Calculated properties

tetragonal Al2SbAs in P-4m2; MS2 (remark: doubtful: it includes the strain energy of another functional's geometry); energy relative to the composition-weighted average of AlAs and AlSb in their F-43m forms: 36.56 meV atom⁻¹